Computed values

[PBE] WAlO₄ [C2/m, No. 12]: conventional cell volume = 244.1 Å³, number of formula units Z = 4, volume per atom = 10.17 Å³
[MACE-MPA-0 (machine-learned potential)] V₂Ti₂N₃ [C2/m, No. 12]: conventional cell volume (14 atoms) = 141.8 Å³
[MACE-MPA-0 (machine-learned potential)] SnSr₆O₈ [Fm3̄m, No. 225]: conventional cell volume (60 atoms) = 1067 Å³
[r2SCAN] LiKRbAs [P2₁/m, No. 11]: conventional cell volume = 255.6 Å³, number of formula units Z = 2, volume per atom = 31.95 Å³